Calculated properties

crystal & space group & functional & remark & result \\
\hline
Al$_{2}$GaInSe$_{2}$S$_{4}$ & Pm, monoclinic & PBEsol & - & volume of the unit cell 239.7 Å³; number of formula units Z 1 \\
La$_{2}$AsS & P4/mmm, tetragonal & r2SCAN & - & volume of the unit cell (Z = 1) 110.7 Å³; volume per atom 27.68 Å³ \\
Cu$_{2}$BiKS$_{3}$ & P$\bar{1}$, triclinic & r2SCAN+rVV10 & - & volume of the unit cell (28 atoms) 609.8 Å³ \\
alpha-zinc pyrovanadate & C2/c, monoclinic & r2SCAN+rVV10 & - & volume of the unit cell 564.5 Å³; number of formula units Z 4 \\
dimagnesium titanate & Imma, orthorhombic & rigid-ion Morse (force field) & - & volume of the unit cell (Z = 8) 614.1 Å³ \\
Y$_{2}$O$_{2}$BrI & P4mm, tetragonal & HSE06+D3(BJ) & - & volume of the unit cell (6 atoms) 125.2 Å³; volume per atom 20.86 Å³ \\
SnPbSb$_{2}$ & R3m, rhombohedral & PET-OMAD-S+D3(BJ) (machine-learned potential) & - & volume of the unit cell (hexagonal axes, Z = 3) 453.1 Å³; volume per atom 37.76 Å³ \\
Sn$_{2}$PdSc$_{3}$ & P4/mmm, tetragonal & HSE06 & - & volume of the unit cell 127.2 Å³; number of formula units Z 1 \\
WNb$_{2}$TaP$_{4}$ & Pmm2, orthorhombic & HISS & - & volume of the unit cell (Z = 1) 120.8 Å³; volume per atom 15.10 Å³ \\
PtHf & P6$_{3}$/mmc, hexagonal & r2SCAN & - & volume of the unit cell (Z = 2) 80.80 Å³ \\
NbWSe4 & P-6m2 & r2SCAN+rVV10 & - & volume of the unit cell (Z = 1) 129.1 Å³ \\
MgBe2Cl6 & C2/c & r2SCAN+rVV10 & - & volume of the unit cell 729.7 Å³; number of formula units Z 4; volume per atom 20.27 Å³ \\
ZnCdMg$_{2}$Te$_{4}$ & Amm2, orthorhombic & PET-OMAD-S (machine-learned potential) & - & volume of the unit cell 515.0 Å³; number of formula units Z 2; volume per atom 32.19 Å³ \\
Cs2NaInF6 & Fm-3m & LDA & - & volume of the unit cell (40 atoms) 648.4 Å³ \\
CoFe$_{7}$ & Im$\bar{3}$m, cubic & PBEsol & - & volume of the unit cell (Z = 2) 174.4 Å³; volume per atom 10.90 Å³ \\
CoTaB & P$\bar{6}$2m, hexagonal & PBE & - & volume of the unit cell (9 atoms) 99.00 Å³ \\
potassium tetrathioantimonate & Cmc2$_{1}$, orthorhombic & PBE & - & volume of the unit cell 979.0 Å³; number of formula units Z 4 \\
CuIr$_{6}$Fe & P4/mmm, tetragonal & r2SCAN & doubtful & volume of the unit cell (Z = 1) 110.2 Å³ \\
Y$_{6}$CaTe$_{8}$ & Fm$\bar{3}$m, cubic & r2SCAN+rVV10 & - & volume of the unit cell 1844 Å³; number of formula units Z 4 \\
Zn$_{4}$BeSe$_{5}$ & I$\bar{4}$m2, tetragonal & PBE & - & volume of the unit cell 443.8 Å³; number of formula units Z 2; volume per atom 22.19 Å³ \\
calcium fluoride bromide & F$\bar{4}$3m, cubic & PET-MAD-S 1.6 (machine-learned potential) & - & volume of the unit cell 267.7 Å³; number of atoms in the cell 12; volume per atom 22.31 Å³ \\
B19′ TiNi & - & r2SCAN & - & volume of the unit cell (Z = 2) 54.08 Å³; volume per atom 13.52 Å³ \\
Zn$_{3}$Ir$_{2}$ & P$\bar{3}$m1, trigonal & BEEF-vdW & - & volume of the unit cell 82.21 Å³; number of formula units Z 1; volume per atom 16.44 Å³ \\
MnCoSe2 & P-4m2 & SCAN+rVV10 & doubtful & volume of the unit cell 89.17 Å³; number of atoms in the cell 4 \\